First-principles data

compound; symmetry; system; method; remark; result; lab value
Zn5HgCdSe7; R3m; -; Stillinger-Weber (force field); -; "shear modulus (Hill average) 27.11 GPa; Young's modulus (Hill average) 70.98 GPa; elastic constant C11 109.4 GPa; elastic constant C12 46.48 GPa; elastic constant C13 38.54 GPa; elastic constant C33 94.12 GPa"; -
AgRb2Cs3Sb2; R-3m; -; PBEsol; -; "lowest optical phonon at the zone centre (negative if imaginary) 31.50 cm⁻¹; mean electronic relative permittivity 7.198; long-wavelength refractive index (mean over directions) 2.683"; -
ordered In0.5Al0.5Sb; R3m; -; r²SCAN and r²SCAN+rVV10; signs depend on the cell's orientation; "Pockels coefficient (r33) -4.02 pm/V; Pockels coefficient (r22) 2.61 pm/V; Pockels coefficient (r51) 1.57 pm/V; Pockels coefficient (r13) 1.32 pm/V"; -
amorphous Ga0.6La0.4O1.5 on 4H-SiC; -; -; r²SCAN with hybrid band edges; "a learned potential made the glass; this method failed a lab check: barrier for electrons"; electron barrier -0.168 eV; -
Ca2In/GaN(000-1) interface; -; -; r²SCAN with HSE06 band edges; this method failed its lab check; "electron barrier 0.92 eV; hole barrier 2.23 eV"; -
In3NP2; P3m1; +0.8% (0001) biaxial strain; PBEsol; -; "energy relative to the unstrained cell 1.040 meV/atom; mean in-plane stress, positive in tension 1.047 GPa"; -
ordered Ba0.5Ca0.5Zn5; Pmmm; -; r2SCAN; -; "states at the Fermi level per eV per atom of its element (Ba 5d) 0.85; states at the Fermi level per eV per atom of its element (Ca 3d) 0.51; states at the Fermi level per eV per atom of its element (Zn 3d) 0.006"; -
cobalt distannide (CoSn2); Cmce; -; r2SCAN; -; hydrostatic bulk modulus 73.5 GPa; -
Fm-3m Pb(110) on Pbcm PbO(100); -; -; r²SCAN+rVV10 with HSE06 band edges; this method failed a lab check: a barrier's change between two metals on one substrate; "electron barrier 1.03 eV; hole barrier 1.87 eV"; Pb on PbO: Schottky barrier for electrons 0.95 eV (300 K)
ordered Hf0.25Ti0.75SiO4; P-4m2; -; r2SCAN; -; bulk modulus 240 GPa; -
BiNiHf; F-43m; -; PBEsol+DMFT; -; "largest lasting moment of a d shell in the paramagnet 0.022 μB; largest instantaneous moment of a d shell 0.970 μB; mass enhancement of the quasiparticles 1.054"; -
C15 TaCo2; Fd-3m; -; PBEsol+DMFT; -; "largest lasting moment of a d shell in the paramagnet 0.273 μB; largest instantaneous moment of a d shell 1.499 μB; mass enhancement of the quasiparticles 1.411"; -